{"formula": "Li3MnN2", "sg": "No. 63", "xc": "DFT-r2SCAN", "plasma energy ħω_p [eV]": 1.77, "rms band velocity at the Fermi level [×10⁵ m/s]": 2.30, "figure of merit ρ0λ [×10⁻¹⁶ Ω m²]": 42.3, "smallest intraband plasma frequency [eV]": 0.75, "maximum plasma frequency [eV]": 2.71, "resistivity scaling figure of merit ρλ for the best axis [×10⁻¹⁶ Ω m²]": 21.8}
{"formula": "cubic ZrN(100) deposited on rhombohedral YOF(0001)", "xc": "r²SCAN+rVV10", "minimum distance across the interface d_min [Å]": 2.30, "interface dipole [eV]": 0.29}
{"formula": "TiO2(B)", "sg": "C2/m", "case": "Ti vacancy, site 4i at 0.19 0 0.78", "xc": "r²SCAN with HSE06 band edges", "ε(2+/+) − Ev [eV]": 0.53, "Ec − ε(2+/+) [eV]": 3.85, "ε(+/0) − Ev [eV]": 1.42, "Ec − ε(+/0) [eV]": 2.96, "ε(0/-) − Ev [eV]": 2.03, "Ec − ε(0/-) [eV]": 2.34}
{"formula": "Ag2BaF6", "sg": "No. 15", "xc": "DFT-HSE06", "size of the largest magnetic moment inside any silver atomic sphere [μ_B]": 0.59, "size of the largest magnetic moment inside any fluorine atomic sphere [μ_B]": 0.13}